Calculated properties

Q: What does r²SCAN give for Sr2SnGe in P21/m?
A: The colour CIELAB (L*) is 72, the colour CIELAB (a*) is -1, the colour CIELAB (b*) is 0.00 and the colour CIELAB (C*) is 1.

Q: What does r²SCAN give for tetragonal CrV4W4 in No. 139?
A: The colour CIELAB (L*) is 80, the colour CIELAB (a*) is 0.00, the colour CIELAB (b*) is 0.00 and the colour CIELAB (C*) is 0.00.

Task: estimate the r²SCAN result for tetragonal AlGa3In4Sr2 in No. 115.
Answer: colour CIELAB (L*) 82, colour CIELAB (a*) 0.00, colour CIELAB (b*) -3 and colour CIELAB (C*) 3

Q: What does r²SCAN give for tetragonal Sn8Sr in No. 139?
A: The colour CIELAB (L*) is 90, the colour CIELAB (a*) is -1, the colour CIELAB (b*) is -1 and the colour CIELAB (C*) is 2.

Task: estimate the r²SCAN result for Ba3Rh4Ge4 in I-43m.
Answer: colour CIELAB (L*) 72, colour CIELAB (a*) -2, colour CIELAB (b*) 0.00 and colour CIELAB (C*) 2

Q: What does r²SCAN give for monoclinic Hf2N6TaZr3 in No. 12?
A: The colour CIELAB (L*) is 96, the colour CIELAB (a*) is -1, the colour CIELAB (b*) is 6 and the colour CIELAB (C*) is 6.

Task: estimate the r²SCAN result for tetragonal AgLa2Rh3Sn4 in No. 115.
Answer: colour CIELAB (L*) 74, colour CIELAB (a*) -4, colour CIELAB (b*) 10 and colour CIELAB (C*) 11

Task: estimate the r²SCAN result for orthorhombic Ba3In3Rh2 in No. 63.
Answer: colour CIELAB (L*) 79, colour CIELAB (a*) 0.00, colour CIELAB (b*) 2 and colour CIELAB (C*) 2

Task: estimate the r²SCAN result for monoclinic Cu2Ga8Pd in No. 12.
Answer: colour CIELAB (L*) 91, colour CIELAB (a*) 0.00, colour CIELAB (b*) 1 and colour CIELAB (C*) 1

Task: estimate the r²SCAN result for TiTa2NbB4 in Pmm2.
Answer: colour CIELAB (L*) 75, colour CIELAB (a*) 2, colour CIELAB (b*) 5 and colour CIELAB (C*) 5

Q: What does r²SCAN give for CaPt2Ga in R-3m?
A: The colour CIELAB (L*) is 80, the colour CIELAB (a*) is 2, the colour CIELAB (b*) is 4 and the colour CIELAB (C*) is 4.

Task: estimate the r²SCAN result for tetragonal FeMn4V3 in No. 123.
Answer: colour CIELAB (L*) 74, colour CIELAB (a*) 0.00, colour CIELAB (b*) -3 and colour CIELAB (C*) 3

Q: What does r²SCAN give for monoclinic S5Sc5Si in No. 12?
A: The colour CIELAB (L*) is 61, the colour CIELAB (a*) is 1, the colour CIELAB (b*) is 0.00 and the colour CIELAB (C*) is 1.

Task: estimate the r²SCAN result for Nb4Zn in Fmmm.
Answer: colour CIELAB (L*) 81, colour CIELAB (a*) 1, colour CIELAB (b*) 5 and colour CIELAB (C*) 5

Task: estimate the r²SCAN result for PaCu4Si3 in P4/mmm.
Answer: colour CIELAB (L*) 80, colour CIELAB (a*) -2, colour CIELAB (b*) 8 and colour CIELAB (C*) 9

Q: What does r²SCAN give for orthorhombic Cu3P4Sr2 in No. 72?
A: The colour CIELAB (L*) is 67, the colour CIELAB (a*) is -1, the colour CIELAB (b*) is -5 and the colour CIELAB (C*) is 5.